{"formula": "Sr2SiS4", "sg": "P2_1", "xc": "r²SCAN+rVV10", "E_b (indirect exciton, incl. ionic screening) [eV]": 0.2313, "lowest exciton binding energy including phonon screening [eV]": 0.2313, "lowest-exciton radius r_exc including lattice polarization [Å]": 4.0, "upper phonon energy cutoff capturing nine-tenths of the lattice contribution to screening [meV]": 70, "proportion of the lowest exciton's binding energy removed by lattice screening, whether it is direct or indirect [%]": 43}
{"formula": "Ac3AuO6", "sg": "P2/m", "xc": "r²SCAN shifted to the HSE06 gap", "long-wavelength index of refraction": 2.09, "high-frequency dielectric constant ε_∞": 4.38, "refractive index at 589 nm": 2.15, "long-wavelength Δn": 0.202, "birefringence at 589 nm": 0.237, "Abbe number V_d": 26}
{"formula": "TlAg2UCl8", "sg": "P-1", "xc": "r²SCAN+U shifted to the HSE06 gap", "long-wavelength index of refraction": 1.94, "high-frequency dielectric constant ε_∞": 3.78, "refractive index at 589 nm": 2.04, "long-wavelength Δn": 0.167, "birefringence at 589 nm": 0.184, "direct-transition absorption onset at α = 1 × 10⁴ cm⁻¹ [eV]": 1.61}
{"formula": "MgGaAl", "sg": "Pnma", "xc": "r2SCAN meta-GGA", "electric field gradient V_zz at Mg [×10²¹ V/m²]": -0.34, "(V_xx − V_yy)/V_zz at the Mg site": 0.07, "magnitude of e²qQ/h at the Mg site [MHz]": 1.63, "highest Mg NQR frequency [MHz]": 0.488, "electric field gradient V_zz at Ga [×10²¹ V/m²]": -1.35, "(V_xx − V_yy)/V_zz at the Ga site": 0.25}
{"formula": "Hf2ZrN2", "sg": "R-3m", "xc": "r2SCAN meta-GGA", "optical absorption per unit volume of a small spherical particle in water between 400 and 700 nm [μm²/μm³]": 22, "optical absorption per unit volume of a small spherical particle in water between 700 and 1350 nm [μm²/μm³]": 4.8}
{"formula": "LaCuOSe", "sg": "P4/nmm", "xc": "r²SCAN shifted to the HSE06 gap", "long-wavelength index of refraction": 2.56, "high-frequency dielectric constant ε_∞": 6.53, "refractive index at 589 nm": 2.73, "long-wavelength Δn": 0.099, "birefringence at 589 nm": 0.142, "direct-transition absorption onset at α = 1 × 10⁴ cm⁻¹ [eV]": 2.85}
{"formula": "K2PtH4", "sg": "P4/mmm", "xc": "r2SCAN meta-GGA", "magnetic moment [μ_B/atom]": 0.00}
{"formula": "MgZnSeS", "sg": "R3m", "case": "substitutional fluorine impurity at the sulfur site (F_{S})", "xc": "HSE06 hybrid DFT", "remark": "further charges may be stable", "transition level ε(+/-) measured from the VBM [eV]": 2.56, "transition level ε(+/-) measured down from the CBM [eV]": 0.47}
{"formula": "rhombohedral LaCuO3(10-14) deposited on pyrochlore lanthanum zirconate (110)", "xc": "r²SCAN+rVV10", "shortest nearest-neighbor distance across the interface [Å]": 2.07, "interface dipole [eV]": 0.66}
{"formula": "La2RhIr3", "sg": "R-3m", "xc": "r2SCAN meta-GGA", "electron occupation of the 5d subshell per lanthanum atom": 2.2, "DOS-weighted average of E − E_F over occupied La 5d states [eV]": -2.98, "electron occupation of the 4f subshell per lanthanum atom": 0.3, "DOS-weighted average of E − E_F over occupied La 4f states [eV]": -1.97, "electron occupation of the 4d subshell per rhodium atom": 8.2, "DOS-weighted average of E − E_F over occupied Rh 4d states [eV]": -2.44}
{"formula": "Ba2SnTeS5", "sg": "Cmc21", "xc": "HSE06 hybrid DFT", "calculated electronic band gap E_g with SOC included [eV]": 0.00}
{"formula": "MnFePtGa", "sg": "Imm2", "xc": "r2SCAN meta-GGA", "largest sphere-integrated spin magnetic moment [μ_B]": 3.84, "energy of the lowest competing magnetic order relative to the lowest altermagnetic order [meV per magnetic atom]": -1.7}
{"formula": "LaGeSi", "sg": "Immm", "xc": "r2SCAN meta-GGA", "reflectance at 450 nm [%]": 52, "reflectance at 550 nm [%]": 50, "reflectance at 633 nm [%]": 55, "reflectance at 650 nm [%]": 56}
{"formula": "rutile SnO2", "sg": "P4_2/mnm", "case": "zinc–gallium defect pair (Zn_{Sn}–Ga_{Sn})", "xc": "HSE06 hybrid DFT", "remark": "the host may rearrange around Ga_Sn–Zn_Sn(-1)", "binding energy (E_F = E_v + E_g/2, isolated defects minus complex) [eV]": 0.18}
{"formula": "SnIr2O7", "sg": "P2_1/c", "xc": "r²SCAN+rVV10", "maximum local magnetic moment [μ_B]": 0.72, "saturation magnetization [T]": 0.00, "magnetic energy difference ΔE = E_other − E_FM (lowest-energy other order) [meV per magnetic atom]": -57}
{"formula": "Cr3Ga", "sg": "Fm-3m", "xc": "r2SCAN meta-GGA", "m(Ga) [μ_B]": -0.04}
{"formula": "RbY2AgTe4", "sg": "Cmcm", "xc": "r²SCAN+rVV10", "Bader volume averaged over Rb sites [Å3]": 27.2, "Bader volume averaged over Ag sites [Å3]": 22.4, "Bader volume averaged over Y sites [Å3]": 16.9, "Bader volume averaged over Te sites [Å3]": 44.9}
{"formula": "BaGa2Sn6", "sg": "P4/mmm", "xc": "r2SCAN meta-GGA", "imaginary part of the interband dielectric function at 3 eV": 15, "imaginary part of the interband dielectric function at 5 eV": 2.5}
{"formula": "LaV0.25Rh0.75O3", "sg": "Pnma", "case": "random alloy", "xc": "HSE06 hybrid DFT", "calculated electronic band gap [eV]": 1.68}
{"formula": "Ti6NbMo2", "sg": "P-3m1", "xc": "r2SCAN meta-GGA", "Ti-3d N(E_F) per eV per Ti atom": 0.97, "Nb-4d N(E_F) per eV per Nb atom": 0.66, "Mo-4d N(E_F) per eV per Mo atom": 0.54}
{"formula": "La2FeAlO6", "sg": "R-3", "xc": "r²SCAN+U", "La phonon band center [cm⁻¹]": 129, "Fe phonon band center [cm⁻¹]": 268, "Al phonon band center [cm⁻¹]": 417, "O phonon band center [cm⁻¹]": 405}
{"formula": "HfAuIn", "sg": "P-6m2", "case": "(11-20) face, d_slab = 4.7 Å", "xc": "HSE06 hybrid DFT", "E_vac − E_F [eV]": 4.49}
{"formula": "CuGaZrTe3", "sg": "P21/m", "xc": "r²SCAN+rVV10", "stiffness matrix element C46 [GPa]": 0.8}
{"formula": "Ba2Cu2O3", "sg": "P-1", "xc": "r²SCANh", "calculated electronic band gap [eV]": 3.06}